trigonal BaSb2O6 (P-31m, no. 162)
functional: DFT-r2SCAN
heat of formation: -2.08 eV per atom

V5Mo2, (100) film, about 9 Å thick ({332} on the underlying cubic axes), with Ta for the outermost V
functional: DFT-r2SCAN
average DOS within approximately ±0.2 eV of the Fermi level: 0.906 states/eV per atom

tetragonal SrCaO2 (I41/amd, no. 141), -1.5% uniaxial deformation along [110]
functional: r²SCAN+D3(BJ)-ATM
remark: without LO-TO splitting
maximum zone-center phonon frequency (no LO-TO splitting): 362 cm⁻¹

rhombohedral La2SnTe (R-3m, no. 166)
functional: DFT-HSE06
lowest zone-centre optic mode frequency (negative when imaginary): 91.99 cm⁻¹

(010) monoclinic Al2Cu surface (P21/m, no. 11), 7.0 Å thick layer
functional: DFT-r2SCAN
remark: doubtful
average DOS within approximately ±0.2 eV of the Fermi level: 0.279 states/eV per atom

C8H8CaO8 (P-1), electrons
functional: r²SCAN + SOC
peak τ-scaled power factor σS²/τ at 300 K: 4.7 ×10¹⁰ W/(m K² s)
peak τ-scaled power factor σS²/τ at 600 K: 9.9 ×10¹⁰ W/(m K² s)
peak τ-scaled power factor σS²/τ at 900 K: 13 ×10¹⁰ W/(m K² s)

CsZnF4 (C2/c)
functional: DFT-r2SCAN
density: 4.64 g/cm³
E_compound − E_competing phases: 17 meV per atom
E_coh per atom: 3.31 eV per atom

orthorhombic VW3CN3 (Amm2, no. 38), in the NbW3CN3 lattice
functional: DFT-r2SCAN
nearest-neighbor distance averaged over all atoms: 2.187 Å
⟨d⟩ from the V site to its 6 NNs: 2.190 Å

monoclinic Ag2Au2Zn (C2/c, no. 15)
functional: DFT-r2SCAN
absorption cross section per unit volume of a small sphere in water from 400 to 700 nm: 30 μm²/μm³
absorption cross section per unit volume of a small sphere in water from 700 to 1350 nm: 1.4 μm²/μm³

tetragonal V2AgZn4Ga (P4/mmm, no. 123)
functional: r²SCAN+rVV10
magnetic moment: 0.00 Bohr magnetons per atom

orthorhombic Ag3Zn2In (Pmmn, no. 59)
functional: DFT-r2SCAN
absorption cross section per unit volume of a small sphere in water from 400 to 700 nm: 12 μm²/μm³
absorption cross section per unit volume of a small sphere in water from 700 to 1350 nm: 3.2 μm²/μm³

trigonal Ni2RhTe6 (P-31m, no. 162)
functional: r²SCAN+rVV10
reflectivity (450 nm): 58 %
reflectivity (550 nm): 60 %
reflectivity (633 nm): 61 %
reflectivity (650 nm): 61 %

Ta3V2BeSi3 (P63/mcm), dilute Cu solute
functional: DFT (LDA)
E_sol(Cu): 1.17 eV
E_sol(Cu) at the solubility limit: 1.28 eV
lattice volume change per dissolved copper atom: -0.2 Å3
solution enthalpy difference (at saturation minus from the element): 0.11 eV

monoclinic AgVF6 (C2/m, no. 12)
functional: DFT-r2SCAN
electron effective mass along a direction 7° from [100]: 6.7 mₑ
electron effective mass along [010]: 7.0 mₑ
me* (7° from c*): 34 mₑ

glassy Si0.883N0.117:H (23 at.% H, 2.137 g/cm3)
functional: r²SCAN with HSE06's shift
remark: a learned potential made the glass; this method failed a lab check: refractive index
RI at 633 nm: 3.601

trigonal AlSnS2 (P3m1, no. 156)
functional: r²SCAN+rVV10
real part of the dielectric constant at a wavelength of 633 nm: 0.35
imaginary relative permittivity (2nk) at 633 nm: 6.4

orthorhombic MnFeCo20Ni2 (Amm2, no. 38)
functional: DFT-PBEsol
remark: doubtful
unit-cell edge length a: 11.89 Å
lattice parameter b: 4.914 Å
cell parameter along the c axis: 8.519 Å
density: 9.384 g/cm³
nearest-neighbor distance averaged over all atoms: 2.427 Å

C14H14F6N2O6S2 (P-1)
functional: r²SCAN+rVV10
⟨q_Bader⟩(C): 0.41 e
⟨q_Bader⟩(H): 0.17 e
⟨q_Bader⟩(O): -1.40 e
⟨q_Bader⟩(N): -1.36 e
⟨q_Bader⟩(S): 3.52 e
⟨q_Bader⟩(F): -0.68 e

monoclinic Ba5Ge2N6 (C2/c, no. 15)
functional: DFT-r2SCAN
elastic stiffness constant C11: 122 GPa
elastic stiffness constant C12: 50.2 GPa
elastic stiffness constant C13: 52.0 GPa
elastic stiffness constant C22: 74.1 GPa
elastic stiffness constant C23: 62.0 GPa
elastic stiffness constant C33: 116 GPa

MoOCl4 (I4)
functional: DD-RSH-CAM
theoretical direct gap Eg,dir: 2.944 eV

orthorhombic VCo2Ni5 (Fmm2, no. 42)
functional: DFT-r2SCAN
ωp: 2.99 eV
root mean square (RMS) electron velocity on the Fermi surface: 1.91 ×10⁵ m/s
ρ0λ product: 13.1 ×10⁻¹⁶ Ω m²
smallest intraband plasma frequency: 2.81 eV
maximum Drude plasma frequency: 3.22 eV
figure of merit ρλ along the optimal transport axis: 11.7 ×10⁻¹⁶ Ω m²

triclinic C19H16ClNO (P-1, no. 2)
functional: r²SCAN+rVV10
me* (DOS): 2.3 mₑ
conduction band effective density of states Nc at 300 K: 9e+19 cm^-3
energy difference between the first and second conduction bands: 0.21 eV
effective mass of holes: 2.0 mₑ
density of states effective mass of holes: 2.4 mₑ
effective density of states in the valence band at 300 K: 9.6e+19 cm^-3

Ti4CuSnN2 (P-6m2)
functional: DFT-r2SCAN
worst-axis resistivity scaling figure of merit ρ0 × λ: 58.5 ×10⁻¹⁶ Ω m²

triclinic ScAsO4·H2O (P-1, no. 2)
functional: DFT-r2SCAN
minimum hydrogen–oxygen bond distance d_min: 0.98 Å
minimum arsenic–oxygen bond distance d_min: 1.66 Å
minimum scandium–oxygen bond distance d_min: 1.99 Å

Y2MnC2 (Pnma)
functional: DFT-r2SCAN
ωp: 2.68 eV
root mean square (RMS) electron velocity on the Fermi surface: 4.24 ×10⁵ m/s
ρ0λ product: 29.7 ×10⁻¹⁶ Ω m²
smallest intraband plasma frequency: 1.25 eV
maximum Drude plasma frequency: 3.27 eV
figure of merit ρλ along the optimal transport axis: 20.0 ×10⁻¹⁶ Ω m²

Cd2Sn2S3Te (P4mm)
functional: DFT-r2SCAN
average DOS within approximately ±0.4 eV of the Fermi level: 0.122 states/eV per atom

P21212 Pd7Se4(100) on Fm-3m Cu(100), fit 3
functional: r²SCAN+rVV10
ideal work of separation: 2.66 J m⁻²
shortest interatomic distance across the interface: 2.36 Å

LaScAl4 (F-43m), 1 + 1 superlattice
functional: SevenNet-0 (machine-learned potential)
incompressibility: 78 GPa

ZrRhGa (Pnma)
functional: DFT-r2SCAN
worst-axis resistivity scaling figure of merit ρ0 × λ: 26.2 ×10⁻¹⁶ Ω m²

ZnCrSnS4 (Imma)
functional: DFT-r2SCAN
Cr-projected spin moment magnitude from a calculation with spin-orbit coupling: 2.82 μB
total ms (with SOC): 2.79 μB per formula unit

hexagonal CrFeAs (P-62m, no. 189)
functional: DFT-r2SCAN
magnetic moment: 0.38 Bohr magnetons per atom

monoclinic Ni2Si(P2O7)2 (C2/c, no. 15)
functional: r²SCAN+U
⟨μ_spin(Ni)⟩ including induced moments: 2 μB